Simulation summary

With r²SCAN, we obtain for orthorhombic CaFeGe₂Mn [Cmme] a total spin moment per formula unit of 0.00 μB. Calculations on monoclinic La₂OTe₂ [P2₁/c] with r²SCAN yield a total spin moment per formula unit of 0.00 μB. With PBE, we obtain for skutterudite BaFe₄Sb₁₂ (remark: other calculations of this phase find no net moment) a total spin moment per formula unit of 1.94 μB. Calculations on tetragonal La₃N₆Ti₂ [I4/mmm] with r²SCAN yield a total spin moment per formula unit of 0.00 μB. Calculations on tetragonal Ca₇O₂Sb₃ [I4/mmm] with vdW-DF-cx yield a total spin moment per formula unit of 0.00 μB. With r²SCAN+U, we obtain for trigonal F₂OV [P3₁] a total spin moment per formula unit of 0.00 μB. Calculations on orthorhombic CrOScSe₂ [Pnma] with r²SCAN yield a total spin moment per formula unit of 3.0 μB. With rMS-RPBEl, we obtain for trigonal FeIO₆Rb [P312] a total spin moment per formula unit of 2.00 μB.